hexagonal MnHfP (space group P-62m); DFT (r2SCAN); conventional cell volume 130.0 Å³; number of atoms in the cell 9; volume per atom 14.45 Å³